Simulation summary

Task: estimate the DFT (r2SCAN) result for the (100) facet of La12 Ni6 Pb1 (Im-3, no. 204) (spin-unpolarized).
Answer: work function 2.81 eV

Task: estimate the DFT (r2SCAN) result for the (10-11) facet of Mo1 N2 Zn1 (P63mc, no. 186) (top layer N, then N and ZnN).
Answer: work function 5.14 eV

Task: estimate the DFT (r2SCAN) result for the (110) facet of B2 YbAg (top layer YbAg, then YbAg).
Answer: work function 3.04 eV

Q: What does DFT (r2SCAN) give for the (111) facet of potassium dithioferrate (KFeS2) (C2/c, no. 15)?
A: The work function is 4.34 eV.

Task: estimate the vdW-DF-cx result for the (110) facet of Pd1 Rh1 Sc2 (P4/mmm, no. 123) (film thickness 9.0 Å).
Answer: work function 3.35 eV

Task: estimate the DFT (r2SCAN) result for the (010) facet of dicobalt boride (Co2B) (Fddd, no. 70) (top layer Co, then Co2B2).
Answer: work function 4.49 eV

Task: estimate the DFT (r2SCAN) result for the (112) facet of La2 Mg1 Pt4 Si3 (P-4m2, no. 115) (top layer PtSi, then La2MgPt2Si).
Answer: work function 3.59 eV

Q: What does DFT (r2SCAN) give for the (100) surface of Ho2Al (Pnma) (ending in Ho over Ho)?
A: The work function is 2.62 eV.

Task: estimate the DFT (r2SCAN) result for the (10-17) facet of C2 La1 Pa1 (R-3m, no. 166).
Answer: work function 2.16 eV

Task: estimate the DFT (r2SCAN) result for the (331) facet of Re1 V2 W1 (Fm-3m, no. 225).
Answer: work function 4.39 eV

Q: What does DFT (PBEsol) give for the (001) surface of NaHg (Cmcm) (10.3 Å film)?
A: The work function is 2.78 eV.

Q: What does DFT (r2SCAN) give for the (0001) surface of EuCo2Al9 (P6/mmm) (ending in EuCo2Al3 over 6 Al)?
A: The work function is 4.19 eV.

Task: estimate the DFT (r2SCAN) result for the (103) facet of Fe1 O7 Rh1 Sr3 (I4mm, no. 107) (top layer O, then O).
Answer: work function 5.39 eV

Q: What does r2SCAN+rVV10 give for the (0001) facet of As1 Ca1 Cu1 (P63/mmc, no. 194)?
A: The work function is 1.99 eV.

Task: estimate the DFT (r2SCAN) result for the (0001) facet of 413 MAX phase AlTi4N3 (top layer Ti, then N).
Answer: work function 4.79 eV

Task: estimate the r2SCAN+rVV10 result for the (100) facet of niobium triselenide (NbSe3) (P21/m, no. 11) (top layer Se, then Se, Nb, Se, Se and Se).
Answer: work function 5.46 eV

Task: estimate the DFT (r2SCAN) result for the (001) facet of monoclinic RhBi2 (top layer Bi, then Bi and Rh).
Answer: work function 4.32 eV

Q: What does r2SCAN-L give for the (001) facet of Ir1 Mg2 Zn2 (C2/c, no. 15) (film thickness 9.9 Å)?
A: The work function is 3.92 eV.

Task: estimate the DFT (r2SCAN) result for the (010) facet of Al10 Tc2 Th1 (Cmcm, no. 63).
Answer: work function 4.38 eV

Task: estimate the DFT (r2SCAN) result for the (111) facet of monoclinic perovskite bismuth manganite (C2/c, no. 15) (top layer O (out of BiO), then a half-occupied layer of O, Bi (out of BiO) and Bi).
Answer: work function 3.84 eV

Task: estimate the DFT (r2SCAN) result for the (101) facet of Ir4 Nb5 Pd1 (P4/mmm, no. 123) (film thickness 11.2 Å).
Answer: work function 4.09 eV

Task: estimate the DFT (PBEsol) result for the (010) facet of Cl3 F1 K2 V1 (Immm, no. 71) (film thickness 12.2 Å) (remark: not the ground state).
Answer: work function 2.77 eV

Q: What does DFT-LDA give for a 2D sheet of Mn2 S1 Se2 (bilayer, one layer rotated by 180°, Se directly above Se)?
A: The work function is 5.29 eV.

Task: estimate the DFT (r2SCAN) result for the (211) facet of Ge1 Ti1 (Pnma, no. 62).
Answer: work function 4.12 eV